DFT results

formula & symmetry & theory & result \\
\hline
Co$_{2}$YP$_{2}$ & P$\bar{3}$m1 & r²SCAN & nearest-neighbour bond length d(Co–P) 2.17 Å; nearest-neighbour bond length d(Y–P) 2.83 Å \\
GaSr$_{2}$O$_{3}$Br & P4/nmm & r2SCAN+rVV10 & nearest-neighbour bond length d(Ga–O) 1.87 Å; nearest-neighbour bond length d(Sr–O) 2.44 Å; nearest-neighbour bond length d(Sr–Br) 3.09 Å \\